DFT results

MnOCl3 in #136
functional: r2SCAN+U+rVV10
total magnetic moment per formula unit: 2.0 μB

intermetallic CoAu3 in #221
functional: DFT-PBEsol
remark: not the ground state
total magnetic moment per formula unit: 1.52 μB

Y2O(TeO3)2 in #138
functional: DFT-r2SCAN
total magnetic moment per formula unit: 0.00 μB

rock-salt EuO
functional: DFT-r2SCAN
total magnetic moment per formula unit: 6.98 μB

V4ZrS10 (vanadium zirconium sulfide) in #164
functional: DFT-HSE06
remark: another spin order may be lower
total magnetic moment per formula unit: 4.00 μB

ZnGa2GeAsP3 in #8
functional: DFT-r2SCAN
total magnetic moment per formula unit: 0.00 μB

Na5InC12(BH4)2 in P3m1
functional: r2SCAN+rVV10
total magnetic moment per formula unit: 0.00 μB

intermetallic Ni2AuZn in #123
functional: DFT (LDA)
total magnetic moment per formula unit: 0.39 μB

GaOF in #59
functional: rev-vdW-DF2
total magnetic moment per formula unit: 0.00 μB

ZrRuCo4 in F-43m
functional: mBEEF
remark: another spin order may be lower
total magnetic moment per formula unit: 7.41 μB

intermetallic Zr2Fe3Al in #194
functional: DFT-r2SCAN
total magnetic moment per formula unit: 0.00 μB

BaGeAs8O12F6 in #10
functional: DFT-HSE06
total magnetic moment per formula unit: 0.00 μB